DFT results

1. MoRuCo [P2_1/m]: PBEsol average volume per atom 12.9 Å3/atom
2. TaCrB4 [P6/mmm], (11-20) surface plane, film thickness 6.1 Å: PBEsol+DMFT largest long-lived d-shell local moment in the paramagnetic state 0.358 μB, largest instantaneous d-shell moment m_inst 1.931 μB, ratio of the quasiparticle effective mass to the band mass 1.161
3. ScInS2 [R-3m], point defect In_S, under the most favorable growth conditions for the defect: r²SCAN with HSE06 band edges (remark: further charges may be stable) energy of defect formation with the Fermi level at the gap centre 2.00 eV
4. C24H35I2NO5 [P1]: r²SCAN+rVV10 calculated lowest direct energy gap with spin–orbit effects 3.47 eV
5. SrAcAsSe [R3m]: r²SCAN+rVV10 shifted to the HSE06 gap long-wavelength limit of the optical refractive index n_∞ 2.68, optical dielectric constant 7.21, index of refraction at 589 nm 3.19, double refraction at long wavelengths 0.081, birefringence at 589 nm 0.023, direct absorption edge (α = 1 μm⁻¹) 1.76 eV
6. LiZn(SO4)F [Pnma]: r2SCAN average Bader volume of Li 3.1 Å3, average Bader volume of Zn 8.9 Å3, average Bader volume of S 3.4 Å3, average Bader volume of O 14.4 Å3, average Bader volume of F 13.5 Å3
7. CeBi3S6 [P21/m]: r²SCAN+rVV10 sulfur 3p occupation number per atom 4.7, occupied S 3p band center relative to the valence band maximum -3.21 eV
8. Mg3In2Sn [P4/mmm]: r2SCAN indium 5s occupation number per atom 1.4, DOS-weighted average of E − E_F over occupied In 5s states -5.45 eV, indium 5p occupation number per atom 2.8, DOS-weighted average of E − E_F over occupied In 5p states -3.00 eV, tin 5s occupation number per atom 1.7, DOS-weighted average of E − E_F over occupied Sn 5s states -7.25 eV
9. MgZn3(CO3)4 [R-3]: r2SCAN electron–LO-phonon coupling constant α_e 3.26, electron polaron binding energy 200 meV, polaronic electron mass 1.8 m0, average energy of the polar longitudinal-optic modes 61 meV
10. TlNa2CuO2 [I4mm]: PET-MAD-S 1.6+D3(BJ) (machine-learned potential) lowest ω_opt(Γ) (< 0 if imaginary) 48.94 cm⁻¹
11. YHfPd4Al2 [P-6m2]: r2SCAN imaginary part of the interband dielectric function at 3 eV 13, imaginary part of the interband dielectric function at 5 eV 6.9
12. La4As2SeS [Imma]: r²SCAN+rVV10 volume-specific absorption cross-section σ_abs/V of a small sphere in H₂O (400–700 nm) 9.2 μm²/μm³, volume-specific absorption cross-section σ_abs/V of a small sphere in H₂O (700–1350 nm) 23 μm²/μm³